With r²SCAN, we obtain for Re2C in No. 194 a unit cell volume of 69.06 Å³, a number of atoms in the cell of 6 and a volume per atom of 11.51 Å³.

Calculations on K2BaCeBr8 in No. 47 with r²SCAN+rVV10 yield a conventional cell volume of 415.2 Å³ and a number of atoms in the cell of 12.

Calculations on Cs2MnSnTe4 in No. 70 with BLYP yield a volume of the unit cell (64 atoms) of 2978 Å³.

With r²SCAN, we obtain for PbSnS2 in No. 166 a unit cell volume (hexagonal axes) of 307.5 Å³ and a number of formula units Z of 3.

Calculations on Sc5YN6 in No. 123 with PET-OMat-S+D3(BJ) (machine-learned potential) yield a cell volume V of 141.6 Å³ and a number of atoms in the cell of 12.

Calculations on TlPbI3 in No. 221 with rSCAN yield a unit cell volume (5 atoms) of 245.4 Å³ and a volume per atom of 49.08 Å³.

Calculations on Sr2K2NiO2S2 in I4/mmm with r²SCAN yield a cell volume (18 atoms) of 357.2 Å³ and a volume per atom of 19.85 Å³.

With HSE12s, we obtain for TiW2Ru in No. 71 a unit-cell volume (8 atoms) of 120.4 Å³.

Calculations on VPdPt in No. 59 with PET-OMat-S (machine-learned potential) yield a unit cell volume (Z = 2) of 87.49 Å³ and a volume per atom of 14.58 Å³.

Calculations on SnHfS2Se2 in No. 10 with LDA yield a unit cell volume (6 atoms) of 135.3 Å³.

Calculations on BaLaI5 in P21/m with r²SCAN+rVV10 yield a unit cell volume (14 atoms) of 617.8 Å³ and a volume per atom of 44.13 Å³.

With HSEsol, we obtain for Li2CuP in No. 194 a unit cell volume (Z = 2) of 105.6 Å³ and a volume per atom of 13.20 Å³.

Calculations on SnGe5 in No. 44 with HSE06 yield a volume of the conventional unit cell of 297.6 Å³ and a number of atoms in the cell of 12.

With r²SCAN+rVV10, we obtain for LaThBr in P-3m1 a unit-cell volume (6 atoms) of 198.4 Å³.

Calculations on Cu2MgHfO4 in No. 12 with r²SCAN+U yield a unit cell volume of 200.2 Å³ and a number of atoms in the cell of 16.

With r²SCAN, we obtain for HfMoCN in No. 160 a volume of the unit cell (hexagonal axes) of 133.1 Å³ and a number of formula units Z of 3.